| crystal | symmetry | functional | remark | magnetization M [Bohr magnetons per atom] |
|---|---|---|---|---|
| Ca2MnN3 | Cmce | r²SCAN | - | 0.00 |
| MnTi2Te6 | C2/m | r²SCAN+rVV10 | - | 0.39 |
| Ti2CoSi | F-43m | HSE | doubtful | 0.75 |
| ordered Hf0.5Ti0.5F3 | Fm-3m | r²SCAN+U | - | 0.00 |
| Cu2GaS3 | Cc | HSE | - | 0.14 |
| cubic perovskite O3PbV | - | r²SCAN+rVV10 | - | 0.20 |
| Fe5Li6O12 | C2 | r²SCAN+U | - | 0.52 |
| Mg4O5Sn | R-3m | r²SCAN+rVV10 | - | 0.00 |